Simulation summary

* CaMgPdGe2 in I-4m2: r2SCAN Drude plasma frequency 4.40 eV, root mean square (RMS) electron velocity on the Fermi surface 7.42 ×10⁵ m/s, λ × ρ0 19.5 ×10⁻¹⁶ Ω m², smallest principal plasma frequency 4.08 eV, maximum plasma frequency 4.55 eV, ρλ along the most favorable axis 18.5 ×10⁻¹⁶ Ω m²
* monoclinic FeNbO4 in P2/c, no. 13: r²SCAN+U and HSE06 low-frequency dielectric constant 29.4
* InSbO4 in Cmmm: HSE06 computed bandgap energy 2.49 eV
* triclinic C14H26Mo2N3NaO17 in P1, no. 1: r²SCAN+U+rVV10 nearest-neighbour O–H distance 0.97 angstrom, nearest-neighbour C–H distance 1.09 angstrom, nearest-neighbour C–O distance 1.22 angstrom, nearest-neighbour C–N distance 1.47 angstrom, nearest-neighbour Mo–O distance 1.69 angstrom, nearest-neighbour Na–O distance 2.24 angstrom